{"formula": "cubic CTi", "xc": "PBEsol", "volume of the conventional unit cell [Å³]": 79.21, "number of formula units Z": 4}
{"formula": "GaNiPd2", "sg": "#123", "xc": "HSE06", "unit cell volume [Å³]": 55.23, "number of atoms in the cell": 4}
{"formula": "Li2MgS2", "sg": "P-3m1", "xc": "HSE06", "cell volume V [Å³]": 79.85, "number of formula units Z": 1}
{"formula": "O4PtSe", "sg": "#63", "xc": "optPBE-vdW", "volume of the conventional unit cell (24 atoms) [Å³]": 297.8}
{"formula": "PSi", "sg": "#166", "xc": "PBEsol+D3(BJ)", "unit-cell volume (hexagonal axes) [Å³]": 224.3, "number of atoms in the cell": 12, "volume per atom [Å³]": 18.69}
{"formula": "wurtzite BP", "sg": "#186", "xc": "r²SCAN", "conventional cell volume [Å³]": 46.69, "number of atoms in the cell": 4, "volume per atom [Å³]": 11.67}
{"formula": "InIr2Sr2", "sg": "#15", "xc": "r²SCAN", "unit cell volume [Å³]": 497.4, "number of formula units Z": 4, "volume per atom [Å³]": 24.87}
{"formula": "wurtzite InN", "xc": "LDA", "unit-cell volume [Å³]": 59.78, "number of atoms in the cell": 4}